r²SCANh predicts that Al₁₅InC₈S₈ (C2) has a ΔHf of -0.69 eV per atom.
r2SCAN predicts that the Ca₄AsNSe(103) surface (I4mm) (outermost layer half a plane of Ca, subsurface Se and, on the other side, outermost layer half a plane of Ca, subsurface As) has an average surface energy of 0.92 J/m^2 and a mean tensile surface stress τ (in-plane average) of -0.1 N/m.